Computed values

crystal & symmetry & system & method & remark & result & expt. \\
\hline
TbOsB$_4$ & Pbam & - & r2SCAN meta-GGA & - & ρλ figure of merit along the worst transport axis 35.6 ×10⁻¹⁶ Ω m² & - \\
Bi$_2$STeI$_2$ & P3m1 & - & PET-MAD-S 1.6+D3(BJ) (machine-learned potential) & - & minimum optical phonon frequency ω$_{min}$ at the Γ point (imaginary modes negative) 17.37 1/cm & - \\
Y$_2$CI$_2$ & R-3m & ultrathin sheet, 2-layer-thick film & DFT-LDA & - & directionally averaged hole effective mass (harmonic mean) 0.325 mₑ & - \\
Ni6SnTe2 & I4mm & - & r2SCAN meta-GGA & - & bulk modulus 120 GPa & - \\
In2Se3-tet/WSe$_2$ van der Waals heterostructure & - & - & HSE06 with r2SCAN's spin-orbit shift & - & calculated band gap E$_g$ of WSe$_2$ 1.720 eV; calculated band gap E$_g$ of In$_2$Se$_3$-tet 1.504 eV & - \\
Ba$_3$SSe$_2$ & C2/c & Sb incorporated on the S sublattice, substitution level 1/6 & HSE06 hybrid DFT & - & a-axis lattice constant 8.106 Å; b 14.03 Å; lattice parameter c 8.047 Å; mean dopant-site bond length (CN = 6) 3.424 Å; relative change in volume per atom 1.835 % & - \\
RaPr$_2$PdO$_5$ & P4/mbm & - & r2SCAN meta-GGA & - & closest Pd–O contact distance 2.01 Å; closest Pr–O contact distance 2.36 Å; closest Ra–O contact distance 2.99 Å & - \\
Zr$_2$IrPd$_5$ & P4/mmm & - & r2SCAN meta-GGA & - & shear elastic modulus 95 GPa; Young's modulus (Y) 245 GPa & - \\
vanadium tetraphosphide & C2/c & evaluated at temperature T = 600 K & r2SCAN meta-GGA & - & lattice thermal conductivity along the a axis within a single 100 nm grain 11 W/m·K; lattice thermal conductivity κ$_L$ of an individual 100 nm crystallite along the b axis 5.3 W/m·K; c-axis κ$_{ph}$ within one 100 nm crystallite 7.7 W/m·K & - \\
Zr$_2$ON$_2$ & P1 & - & r2SCAN meta-GGA & - & formation energy per atom -2.4 eV per atom & - \\
PbSnCl$_6$ & R-3 & - & r2SCAN+rVV10 & - & energy above the convex hull 11 meV per atom; atomization energy per atom 3.08 eV per atom; theoretical density 4.11 g/cm3; formation energy with SOC -1.234 eV per atom & - \\
LiAc$_3$Cr$_2$O$_9$ & C2 & - & r2SCAN+U & - & magnitude of the Cr quadrupole coupling constant 30.2 MHz; max. NQR freq. (Cr) 15.1 MHz & - \\
PbAt$_2$ & P6$_3$mc & - & r2SCAN+rVV10 & - & energy separation between the two highest valence bands 0.43 eV & - \\
nickel diarsenide & C2/c & at the lattice parameters of PdAs$_2$ & r2SCAN meta-GGA & doubtful: the gap is so narrow that the bands may be crossed or inverted & calculated band gap 0.1 eV & unstrained NiAs2 (β, rammelsbergite, marcasite type, Pnnm): band gap 0.05 eV (ceramic, thermal gap, approximate, from data at 400-500 K, resistivity vs temperature) \\
AgAlGeTe$_4$ & I-4 & - & the study of doping limits (r2SCAN, against HSE06's band edges) & - & CBM energy minus n-type Fermi-level pinning energy 0.08 eV; p-type doping limit above the VBM 0.35 eV & - \\
MgBePb$_2$P$_4$ & I-4 & - & rSCAN & - & calculated band gap 0.5 eV & - \\
MnScWO6 & P42nm & - & r2SCAN+U & - & magnitude of the Mn spin magnetic moment with spin-orbit coupling 3.37 μB & - \\
Sc$_3$Pd$_2$Al$_3$ & P-62m & - & r2SCAN meta-GGA & - & calculated band gap 0.0 eV & - \\
MoTe$_2$O$_7$ & P2$_1$/c & (011) slab, a half layer of O termination above Te & r2SCAN meta-GGA & - & O surface-atom displacement along the outward normal, referenced to the slab center 0.16 Å & - \\
Zr$_3$GeO$_8$ (001) [I-42m]/BaTiF$_6$ (10-10) [R-3m] & - & - & r2SCAN+rVV10 & - & work per unit area to separate the interface into two free surfaces 1.18 J m-2; minimum interfacial distance 1.93 Å; interfacial dipole energy 0.25 eV & - \\
HgAl$_2$Se$_4$ & Fd-3m & electron transport & r2SCAN + SOC & - & highest power factor normalised by the relaxation time at 300 K 1.1 ×10¹⁰ W/(m K² s); highest power factor normalised by the relaxation time at 600 K 4.1 ×10¹⁰ W/(m K² s); highest power factor normalised by the relaxation time at 900 K 8.7 ×10¹⁰ W/(m K² s) & - \\
AgVTeO$_6$ & Cc & temperature: 300 & HSE06 hybrid DFT & - & c-axis lattice thermal conductivity at 300 K from the Boltzmann transport equation with HSE06 1.46 W/m·K & - \\
Sc$_2$CoIn & P4/mmm & (110) slab, film thickness 8.9 Å & r2SCAN meta-GGA & - & surface energy per unit area 1.4 J m-2 & - \\
Cs$_2$NaNiF$_6$ & C2/m & - & r2SCAN+U & - & atomic volume 17 A^3/atom & - \\